Calculated properties

chalcopyrite BeGeP2, C_P center, in the growth that favours it most by r2SCAN with HSE06 band edges -> defect formation energy at the valence band maximum (q = 0) 2.64 eV, defect formation energy at the valence band maximum (q = -1) 2.70 eV
orthorhombic Sr-Ca-Cu compound SrCaCu3 [Cmcm, No. 63] by DFT (r2SCAN) -> color coordinate L* 81, a* -1, colour coordinate b* 8, chroma in the CIE L*a*b* colour space 8
tetragonal Rh-Pd-Pt compound RhPdPt6 [P4/mmm, No. 123] by r2SCAN+SOC -> MAE density -2.08 MJ/m³, magnetocrystalline anisotropy (MCA) -1.6 meV per magnetic atom, spin magnetization μ₀M 0.39 T
hexagonal Co-Rh-Pt compound Co6RhPt [P-6m2, No. 187] by DFT (r2SCAN) -> real permittivity ε′ at 633 nm -12, imaginary relative permittivity (2nk) at 633 nm 42
GaSb(110) contacted by Er3Si5 by r2SCAN with HSE06 band edges (remark: this method failed a lab check: a barrier's change between two contacts on one III–V crystal; this method failed a lab check: a barrier's change between two nitrides or other such compounds on Si or Ge; 4f levels left out) -> electron barrier height 0.07 eV, hole barrier height 0.46 eV
Sr2YPd4Ga3 [P-4m2] by DFT (r2SCAN) -> B_0 77 GPa
Cu2CdGeTeS3 [Cm], Fe on Cu's site, in the growth that favours it most by r2SCAN with HSE06 band edges -> defect formation energy at the valence band maximum (q = +1) -0.05 eV, defect formation energy at the valence band maximum (q = 0) 0.87 eV, defect formation energy at the valence band maximum (q = -1) 2.71 eV
tetragonal lithium strontium tin sulfide Li2SrSnS4 [I-42m, No. 121] by DFT (r2SCAN) (remark: signs depend on the cell's orientation) -> e14 -0.20 C/m², e36 -0.62 C/m²
orthorhombic BaAl2Se2S2 [Cccm, No. 66] by r2SCAN+rVV10 -> B_0 36 GPa
tetragonal Y-Au-Ga compound Y3AuGa12 [P4/mmm, No. 123] by DFT (r2SCAN) -> DOS(E_F) (with SOC) 0.33 per eV per atom
orthorhombic barium iron tungsten oxide Ba2FeWO6 [Immm, No. 71] by r2SCAN+U -> hole effective mass along the c axis 2.7 m₀, hole eff. mass (a direction) 5.5 m₀, effective hole mass parallel to b 8.0 m₀
tetragonal Ti-Cu-Al compound TiCuAl5 [P4/mmm, No. 123] by hybrid DFT (HSE06) -> calculated band-gap energy 0.0 eV
tetragonal copper aluminum silicide Cu5Al2Si [I4/mmm, No. 139] by DFT (r2SCAN) -> volume-normalized absorption cross section of a small nanosphere in water (400–700 nm) 17 μm²/μm³, volume-normalized absorption cross section of a small nanosphere in water (700–1350 nm) 3.1 μm²/μm³
orthorhombic strontium zinc oxide (SrZnO2) [Pnma, No. 62], Sr_Zn center, in the growth that favours it most by r2SCAN with HSE06 band edges (remark: further charges may be stable) -> midgap formation energy 1.58 eV
triclinic MgCrV(PO4)2F2 [P-1, No. 2], Cr 2p3/2 by r2SCAN+U -> binding energy below the valence band edge 577.65 eV
cubic radium lead bromide RaPb3Br8 [Pm-3m, No. 221] by r2SCAN shifted to the HSE06 gap+SOC -> static refractive index n(0) 2.19, electronic part of the relative permittivity (ε_el) 4.79, index of refraction at 589 nm 2.32, constringence 11, optical absorption edge at 1 μm⁻¹ (direct transitions only) 3.13 eV, calculated optical absorption onset relative to E_g 0.08 eV